[r²SCAN+rVV10] RhIn7Se20 (P1, #1): volume of the unit cell = 777.0 Å³, number of atoms in the cell = 28
[PBEsol] ZrGeO4 (Cmmm, #65): cell volume V (12 atoms) = 133.6 Å³
[r²SCAN-L] V2TaC2 (R-3m, #166): cell volume (hexagonal axes) = 167.4 Å³, number of formula units Z = 3, volume per atom = 11.16 Å³
[r2SCAN] Sn3VS5Se3 (Cm, #8): cell volume V = 577.4 Å³, number of formula units Z = 2, volume per atom = 24.06 Å³
[PBEsol] rock-salt ZrN (Fm-3m, #225): unit cell volume (8 atoms) = 94.33 Å³
[LAK] AsB3O6 (C2): volume of the unit cell = 215.0 Å³, number of atoms in the cell = 20, volume per atom = 10.75 Å³
[MACE-MPA-0 (machine-learned potential)] HfTi2B4 (Immm): cell volume V = 143.4 Å³, number of atoms in the cell = 14
[PBE+D3(BJ)] SnVS4 (P2/m, #10): cell volume = 116.9 Å³, number of formula units Z = 1, volume per atom = 19.48 Å³
[r2SCAN] Au4Ge (I4/m): unit cell volume = 176.4 Å³, number of atoms in the cell = 10
[r²SCAN+rVV10] KFeC6O6N3·4H2O (P2/c, #13): unit cell volume = 585.2 Å³, number of formula units Z = 2
[HSE06] OsCr3S4 (P-1, #2): cell volume V = 220.8 Å³, number of formula units Z = 2
[r²SCAN+D4] Au3F8 (P21/c, #14): unit-cell volume (22 atoms) = 317.2 Å³
[r²SCAN+rVV10] Li4Al3Sb2Te2I3 (I-4m2): unit cell volume = 848.4 Å³, number of formula units Z = 2
[r²SCAN+rVV10] GaMo3Nb3Ge (R3, #146): cell volume (hexagonal axes) = 381.5 Å³, number of atoms in the cell = 24, volume per atom = 15.89 Å³
[r2SCAN] Y4Al3GaO12 (P-1): conventional cell volume (20 atoms) = 207.9 Å³
[r2SCAN] AlZn11La (C2/m, #12): volume of the conventional unit cell (Z = 2) = 413.1 Å³, volume per atom = 15.89 Å³